Simulation summary

Ba2ZnHfS5 (Cmc21) by r2SCAN+rVV10 and r2SCAN (remark: signs depend on the cell's orientation) => piezoelectric strain coefficient (d15) -1.9 pC/N, piezoelectric strain coefficient (d24) -4.1 pC/N, piezoelectric strain coefficient (d31) -2.1 pC/N, piezoelectric strain coefficient (d32) 1.6 pC/N, piezoelectric strain coefficient (d33) 1.8 pC/N
Tl2CdSnTe4 (I-42m) by r2SCAN and r2SCAN+rVV10 => highest polar longitudinal frequency 194 cm-1
Tl2Hg3Te4 (No. 15) by r2SCAN+rVV10 => shear modulus 12.6 GPa, Young's modulus 32.3 GPa, Poisson ratio 0.28, density 8.72 g/cm³, hydrostatic bulk modulus 23.1 GPa, universal anisotropy index 1.1
CoPt5 (No. 12) by r2SCAN => quadrupole coupling size (Co) 51.9 MHz, highest NQR line (Co) 11.0 MHz
Y3Ni3Si (No. 12) by r2SCAN => electrons per atom (filled shells, Y 4d) 2.1, band centre from the Fermi level (filled shells, Y 4d) -2.03 eV, electrons per atom (filled shells, Ni 3d) 8.9, band centre from the Fermi level (filled shells, Ni 3d) -1.96 eV, electrons per atom (filled shells, Si 3p) 3.2, band centre from the Fermi level (filled shells, Si 3p) -3.28 eV
Sr3Te2Se (No. 164) by r2SCAN+rVV10 => energy above hull 15 meV/atom, cohesive energy 4.40 eV/atom, density 4.76 g/cm³, formation energy with spin-orbit coupling -2.135 eV/atom
Sr2Te3O8 (No. 15) by HSE06 => electronic permittivity 2.76, refractive index 1.66, birefringence 0.183, reflectance below the gap 0.062, electronic polarisability 24.9 Å³ per formula unit
scheelite-type NaReO4 by r2SCAN => density 5.49 g/cm³, energy above competing phases -191 meV/atom, cohesive energy 5.31 eV/atom [observed: density 5.39 g/cm³]